{"compound": "CoTeI", "space_group": "Pmmn", "method": "PBEsol+DMFT", "Sommerfeld coefficient γ [mJ/(mol K²)]": 3.660}
{"compound": "Ba3WO6", "space_group": "R-3", "method": "r2SCAN meta-GGA", "Cv(50 K) [J/(mol K)]": 57, "Cv(100 K) [J/(mol K)]": 113, "Cv(200 K) [J/(mol K)]": 177, "Cv(298 K) [J/(mol K)]": 208, "Cv(600 K) [J/(mol K)]": 237, "Cv(1000 K) [J/(mol K)]": 245}
{"compound": "ScRh4In3", "space_group": "R-3m", "system": "+4.5% shear strain between [1-100] and [0001]", "method": "PBEsol+DMFT", "Sommerfeld coefficient γ [mJ/(mol K²)]": 11.184}
{"compound": "SrCa2Au2", "space_group": "P4/mbm", "method": "r2SCAN meta-GGA", "E_hull [meV/atom]": 54, "cohesive energy (E_coh) [eV per atom]": 3.24, "N(EF) [per eV per atom]": 0.79, "bare Sommerfeld coefficient [mJ/(mol K²)]": 9.30, "mass per unit volume [g/cm^3]": 6.52, "formation enthalpy with spin-orbit coupling [eV per atom]": -0.688}
{"compound": "Mn4GaAl", "space_group": "Cmmm", "system": "-3.6% biaxial strain in the (001) plane", "method": "PBEsol+DMFT", "Sommerfeld coefficient γ [mJ/(mol K²)]": 21.630}
{"compound": "TiGaAl", "space_group": "P4/nmm", "system": "on the lattice of HfGaAl", "method": "PBEsol+DMFT", "Sommerfeld coefficient γ [mJ/(mol K²)]": 5.391}
{"compound": "antiperovskite Mn3IrN", "method": "r2SCAN meta-GGA", "E_hull [meV/atom]": 2, "cohesive energy (E_coh) [eV per atom]": 4.83, "N(EF) [per eV per atom]": 0.31, "bare Sommerfeld coefficient [mJ/(mol K²)]": 3.70, "mass per unit volume [g/cm^3]": 10.15, "formation enthalpy with spin-orbit coupling [eV per atom]": -0.502}
{"compound": "Pu2Ni4GaSi3", "space_group": "P-4m2", "method": "r2SCAN meta-GGA", "E_hull [meV/atom]": 0.0, "cohesive energy (E_coh) [eV per atom]": 4.88, "N(EF) [per eV per atom]": 0.91, "bare Sommerfeld coefficient [mJ/(mol K²)]": 21.6, "mass per unit volume [g/cm^3]": 9.59, "formation enthalpy with spin-orbit coupling [eV per atom]": -0.695}
{"compound": "AuSn with Fe on 2 of 10 Au sites and In on 1 of 10 Sn sites", "method": "r2SCAN meta-GGA", "relative formation volume [%]": 0.401, "enthalpy of formation from the elements [eV/atom]": -0.136, "ΔE vs. competing phases [eV/atom]": 0.041}
{"compound": "CaCuAu4Ga2", "space_group": "R-3m", "method": "r2SCAN meta-GGA", "E_hull [meV/atom]": 94, "cohesive energy (E_coh) [eV per atom]": 3.51, "N(EF) [per eV per atom]": 0.32, "bare Sommerfeld coefficient [mJ/(mol K²)]": 6.08, "mass per unit volume [g/cm^3]": 11.55, "formation enthalpy with spin-orbit coupling [eV per atom]": -0.352}
{"compound": "ZrPd2Au", "space_group": "I4/mmm", "method": "PBEsol+DMFT", "Sommerfeld coefficient γ [mJ/(mol K²)]": 3.132}
{"compound": "CaCe2PuN4", "space_group": "Imma", "method": "r2SCAN meta-GGA", "E_hull [meV/atom]": 22, "cohesive energy (E_coh) [eV per atom]": 5.62, "N(EF) [per eV per atom]": 0.48, "bare Sommerfeld coefficient [mJ/(mol K²)]": 9.04, "mass per unit volume [g/cm^3]": 8.11}